Calculations on K2CaMgF6 (Fm-3m) (on the lattice of Rb2CaMgF6) with HSE06+BSE yield an EB of the lowest-lying direct exciton of 1.611 eV and a BSE refractive index at 589 nm of 1.476.
Calculations on manganese titanium telluride (MnTiTe2) (R-3m, rhombohedral) with r2SCAN+rVV10 yield a magnetic moment per atom of 0.00 μB/atom.
With r2SCAN meta-GGA, we obtain for the intermetallic ErPt6Ga(111) surface (P4/mmm, tetragonal) a γ_surf of 1.84 J/m2.
With r2SCAN+rVV10, we obtain for tantalum selenide (TaSe3) (P2_1/m, monoclinic) (at 300 K) a cubic-to-harmonic force ratio in percent at classical thermal displacements of 14, a percentage of the inverse lifetime of heat-carrying phonons due to four-phonon collisions of 3 and a coherence contribution to lattice thermal conductivity in percent of 2.